Computed values

wurtzite AlN [P6_3mc], N–N defect pair (N_{i}–N_{i}) by r²SCAN (remark: the host may rearrange around N_i–N_i(-4); N_i–N_i(-4) may not be converged) -> trap level Et − Ev (2-/4-) 4.61 eV
cubic HgMg3Se4 [P-43m], Se self-interstitial (Se_{i}) by HSE06 (remark: further charges may be stable) -> trap level Et − Ev (2+/0) 0.47 eV, trap depth Ec − Et (2+/0) 1.86 eV